At the r2SCAN level, rhombohedral Ta<sub>8</sub>TiV (R-3m, No. 166) (remark: the magnetic order is undecided) shows a magnetic moment of 0.49 μB per formula unit. According to r2SCAN+U, orthorhombic O<sub>4</sub>SnV (Cmmm, No. 65) has a magnetic moment of 1.00 μB per formula unit. According to r2SCAN, trigonal Al<sub>2</sub>C<sub>2</sub>NbTi<sub>3</sub> (P3m1, No. 156) has a magnetic moment of 0.00 μB per formula unit. At the r2SCAN+rVV10 level, LiCrSe2 (P-3m1) (remark: the magnetic order is undecided) shows a magnetic moment of 3.0 μB per formula unit. According to r2SCAN+D4, trigonal HfSe<sub>6</sub>Zr<sub>2</sub> (P-3m1, No. 164) has a magnetic moment of 0.00 μB per formula unit. At the r2SCAN level, ZrTi3N5 (Cm) shows a magnetic moment of 0.00 μB per formula unit. According to PBEsol+SOC, B20 chromium monogermanide (remark: other calculations of this phase find no net moment) has a magnetic moment of 0.75 μB per formula unit. According to r2SCAN, CaFe4Ga8 (I4/mmm) has a magnetic moment of 8.90 μB per formula unit. At the r2SCAN level, tetragonal KLi<sub>3</sub>O<sub>4</sub>Si (I4/m, No. 87) shows a magnetic moment of 0.00 μB per formula unit. At the r2SCAN+rVV10 level, Zn2InAsTe2 (Imm2) shows a magnetic moment of 0.00 μB per formula unit. At the r2SCAN+U level, Cu2MgMn3O8 (P4332) shows a magnetic moment of 9.00 μB per formula unit. According to r2SCAN, tetragonal La<sub>5</sub>Mg<sub>2</sub>Sn (I4/mmm, No. 139) has a magnetic moment of 0.00 μB per formula unit.